C2I4O2Pt2 [C2/c] / rVV10 / conventional cell volume 1131 Å³ / number of atoms in the cell 40
Au2AgZn [P4/mmm] / r2SCAN+rVV10 / volume of the unit cell 64.84 Å³ / number of atoms in the cell 4
Cs2AgNiF6 [I4/mmm] / r2SCAN+U / conventional cell volume (20 atoms) 327.6 Å³ / volume per atom 16.38 Å³
LaFeO2S [P4/mmm] / PBE / cell volume V 72.45 Å³ / number of atoms in the cell 5